Computed values

NaRuP2O7 (C2)
functional: DFT-r2SCAN
net magnetic moment μ: 0.09 μB/atom

tetragonal BaAg₂SiSe₄ (I4̄2m)
functional: r2SCAN+rVV10
net magnetic moment μ: 0.00 μB/atom